Calculated properties

crystal & symmetry & system & theory & surface energy [J/m2] \\
\hline
Mg$_2$PtGe$_2$ & C2/m, No. 12 & (20$\bar{1}$) surface & r2SCAN & 0.83 \\
Rh$_4$Zn$_2$AlSn & P4/mmm, No. 123 & (001) surface, terminated by a half layer of ZnSn over 2 Rh & r2SCAN & 2.06 \\
Ca5Pd4Ag & P4/mmm & (110) surface, 7.4 Å film & r2SCAN & 0.79 \\
Mg$_2$Ni$_3$As & P6$_3$/mmc, No. 194 & (10$\bar{1}$0) surface, d$_{slab}$ = 4.3 Å & r2SCAN & 1.67 \\